Computed values

r2SCAN+rVV10 predicts that non-crystalline Ge₇As₂₅Sb₆Te₆₂ (at.%) (remark: a learned potential made the glass) has a harmonic specific heat at 500 K of 0.224 J/g·K and a harmonic specific heat at 600 K of 0.224 J/g·K.

r2SCAN+rVV10 gives non-crystalline SiO₂–Y₂O₃–B₂O₃ (62.1 mol% SiO₂, 24.1 mol% Y₂O₃, 13.8 mol% B₂O₃) (remark: a learned potential made the glass) a harmonic specific heat at 100 K of 0.231 J/g·K, a harmonic specific heat at 150 K of 0.352 J/g·K, a harmonic specific heat at 200 K of 0.449 J/g·K, a harmonic specific heat at 250 K of 0.528 J/g·K, a harmonic specific heat at 300 K of 0.592 J/g·K and a harmonic specific heat at 400 K of 0.686 J/g·K.

r2SCAN+rVV10 gives non-crystalline In₂O₃-Ga₂O₃-ZnO (molar ratio 31.2:25:43.8) (remark: a learned potential made the glass) a harmonic specific heat at 100 K of 0.191 J/g·K, a harmonic specific heat at 150 K of 0.277 J/g·K, a harmonic specific heat at 200 K of 0.343 J/g·K, a harmonic specific heat at 250 K of 0.390 J/g·K, a harmonic specific heat at 300 K of 0.425 J/g·K and a harmonic specific heat at 400 K of 0.468 J/g·K.

r2SCAN+rVV10 gives non-crystalline Al₂O₃–SiO₂ (80.2 mol% Al₂O₃, 19.8 mol% SiO₂) (remark: a learned potential made the glass) a harmonic specific heat at 100 K of 0.223 J/g·K, a harmonic specific heat at 150 K of 0.395 J/g·K, a harmonic specific heat at 200 K of 0.548 J/g·K, a harmonic specific heat at 250 K of 0.676 J/g·K, a harmonic specific heat at 300 K of 0.778 J/g·K and a harmonic specific heat at 400 K of 0.921 J/g·K.

r2SCAN+rVV10 predicts that non-crystalline HfO₂-ZrO₂ (34 mol% ZrO₂, balance HfO₂) (remark: a learned potential made the glass) has a harmonic specific heat at 500 K of 0.370 J/g·K and a harmonic specific heat at 600 K of 0.382 J/g·K.

r2SCAN+rVV10 predicts that non-crystalline Al₂O₃–SiO₂–CaO (56.2 mol% Al₂O₃, 28.1 mol% SiO₂, 15.6 mol% CaO) (remark: a learned potential made the glass) has a harmonic specific heat at 100 K of 0.242 J/g·K, a harmonic specific heat at 150 K of 0.410 J/g·K, a harmonic specific heat at 200 K of 0.554 J/g·K, a harmonic specific heat at 250 K of 0.673 J/g·K, a harmonic specific heat at 300 K of 0.768 J/g·K and a harmonic specific heat at 400 K of 0.901 J/g·K.

r2SCAN+rVV10 gives amorphous Hf53Al19Nb17Zr11 oxide (remark: a learned potential made the glass) a harmonic specific heat at 100 K of 0.136 J/g·K, a harmonic specific heat at 150 K of 0.210 J/g·K, a harmonic specific heat at 200 K of 0.269 J/g·K, a harmonic specific heat at 250 K of 0.314 J/g·K, a harmonic specific heat at 300 K of 0.347 J/g·K and a harmonic specific heat at 400 K of 0.391 J/g·K.

r2SCAN+rVV10 gives amorphous In71Al22Zn7 oxide (remark: a learned potential made the glass) a harmonic specific heat at 500 K of 0.477 J/g·K and a harmonic specific heat at 600 K of 0.493 J/g·K.

r2SCAN+rVV10 predicts that non-crystalline Hf₀.₆₄Sc₀.₂₈Zr₀.₀₈O₁.₃₁N₀.₃₇ (remark: a learned potential made the glass) has a harmonic specific heat at 500 K of 0.373 J/g·K and a harmonic specific heat at 600 K of 0.385 J/g·K.

r2SCAN+rVV10 predicts that non-crystalline Ta₂O₅–Al₂O₃ (85 mol% Ta₂O₅, 15 mol% Al₂O₃) (remark: a learned potential made the glass) has a harmonic specific heat at 100 K of 0.132 J/g·K, a harmonic specific heat at 150 K of 0.195 J/g·K, a harmonic specific heat at 200 K of 0.244 J/g·K, a harmonic specific heat at 250 K of 0.282 J/g·K, a harmonic specific heat at 300 K of 0.310 J/g·K and a harmonic specific heat at 400 K of 0.349 J/g·K.

r2SCAN+rVV10 predicts that non-crystalline Ge₂₆Si₁₈Te₁₉Se₃₇ (at.%) (remark: a learned potential made the glass) has a harmonic specific heat at 500 K of 0.313 J/g·K and a harmonic specific heat at 600 K of 0.315 J/g·K.

r2SCAN+rVV10 predicts that non-crystalline SnO₂-In₂O₃-ZnO (molar ratio 73.9:13.6:12.5) (remark: a learned potential made the glass) has a harmonic specific heat at 100 K of 0.162 J/g·K, a harmonic specific heat at 150 K of 0.239 J/g·K, a harmonic specific heat at 200 K of 0.300 J/g·K, a harmonic specific heat at 250 K of 0.345 J/g·K, a harmonic specific heat at 300 K of 0.377 J/g·K and a harmonic specific heat at 400 K of 0.419 J/g·K.

r2SCAN+rVV10 gives non-crystalline Ta₂O₅–Sc₂O₃ (65 mol% Ta₂O₅, 35 mol% Sc₂O₃) (remark: a learned potential made the glass) a harmonic specific heat at 500 K of 0.413 J/g·K and a harmonic specific heat at 600 K of 0.428 J/g·K.

r2SCAN+rVV10 predicts that non-crystalline Si₀.₅₆Al₀.₃₅Zr₀.₀₉O₁.₀₃N₀.₅₃ (remark: a learned potential made the glass) has a harmonic specific heat at 100 K of 0.206 J/g·K, a harmonic specific heat at 150 K of 0.353 J/g·K, a harmonic specific heat at 200 K of 0.482 J/g·K, a harmonic specific heat at 250 K of 0.590 J/g·K, a harmonic specific heat at 300 K of 0.679 J/g·K and a harmonic specific heat at 400 K of 0.810 J/g·K.

r2SCAN+rVV10 gives non-crystalline Si₀.₈₁Ca₀.₁₉O₀.₉₄N₀.₅₈ (remark: a learned potential made the glass; the cells have voids) a harmonic specific heat at 100 K of 0.237 J/g·K, a harmonic specific heat at 150 K of 0.386 J/g·K, a harmonic specific heat at 200 K of 0.515 J/g·K, a harmonic specific heat at 250 K of 0.623 J/g·K, a harmonic specific heat at 300 K of 0.712 J/g·K and a harmonic specific heat at 400 K of 0.846 J/g·K.

r²SCAN predicts that a-Co₂₅Cu₁₈.₈Nb₁₈.₈Ti₁₈.₈Zr₁₈.₈ (at.%) (remark: a learned potential made the glass) has a harmonic specific heat at 500 K of 0.348 J/g·K and a harmonic specific heat at 600 K of 0.351 J/g·K.

r2SCAN+rVV10 gives non-crystalline SnO₂–Ga₂O₃–ZnO–SiO₂ (39.5 mol% SnO₂, 16.3 mol% Ga₂O₃, 30.2 mol% ZnO, 14 mol% SiO₂) (remark: a learned potential made the glass) a harmonic specific heat at 100 K of 0.193 J/g·K, a harmonic specific heat at 150 K of 0.284 J/g·K, a harmonic specific heat at 200 K of 0.356 J/g·K, a harmonic specific heat at 250 K of 0.411 J/g·K, a harmonic specific heat at 300 K of 0.452 J/g·K and a harmonic specific heat at 400 K of 0.507 J/g·K.

r2SCAN+rVV10 predicts that non-crystalline Ge₂₂.₂₂Sb₂₂.₂₂Se₅₅.₅₆ (remark: a learned potential made the glass) has a harmonic specific heat at 500 K of 0.282 J/g·K and a harmonic specific heat at 600 K of 0.283 J/g·K.

r2SCAN+rVV10 predicts that amorphous Si55H37N8 at 1.890 g/cm³ (remark: a learned potential made the glass) has a harmonic specific heat at 100 K of 0.335 J/g·K, a harmonic specific heat at 150 K of 0.518 J/g·K, a harmonic specific heat at 200 K of 0.672 J/g·K, a harmonic specific heat at 250 K of 0.795 J/g·K, a harmonic specific heat at 300 K of 0.891 J/g·K and a harmonic specific heat at 400 K of 1.03 J/g·K.

r²SCAN predicts that a-Co₄₂Fe₃₉B₁₉ (at.%) (remark: a learned potential made the glass) has a harmonic specific heat at 100 K of 0.226 J/g·K, a harmonic specific heat at 150 K of 0.325 J/g·K, a harmonic specific heat at 200 K of 0.384 J/g·K, a harmonic specific heat at 250 K of 0.421 J/g·K, a harmonic specific heat at 300 K of 0.445 J/g·K and a harmonic specific heat at 400 K of 0.472 J/g·K.

r2SCAN+rVV10 predicts that non-crystalline Sb₃₈S₆₂ (at.%) has a harmonic specific heat at 500 K of 0.366 J/g·K and a harmonic specific heat at 600 K of 0.369 J/g·K.

r2SCAN+rVV10 predicts that non-crystalline 63.3In₂O₃·13SnO₂·23.7ZnO (remark: a learned potential made the glass) has a harmonic specific heat at 100 K of 0.170 J/g·K, a harmonic specific heat at 150 K of 0.246 J/g·K, a harmonic specific heat at 200 K of 0.303 J/g·K, a harmonic specific heat at 250 K of 0.344 J/g·K, a harmonic specific heat at 300 K of 0.373 J/g·K and a harmonic specific heat at 400 K of 0.408 J/g·K.

r2SCAN+rVV10 predicts that non-crystalline SiO₂–La₂O₃–MgO–K₂O (82 mol% SiO₂, 6 mol% La₂O₃, 8.7 mol% MgO, 3.3 mol% K₂O) (remark: a learned potential made the glass) has a harmonic specific heat at 500 K of 0.809 J/g·K and a harmonic specific heat at 600 K of 0.856 J/g·K.

r2SCAN+rVV10 predicts that non-crystalline TiO₂–Nb₂O₅–SiO₂–La₂O₃ (78.9 mol% TiO₂, 11.4 mol% Nb₂O₅, 6.9 mol% SiO₂, 2.9 mol% La₂O₃) (remark: a learned potential made the glass) has a harmonic specific heat at 500 K of 0.717 J/g·K and a harmonic specific heat at 600 K of 0.745 J/g·K.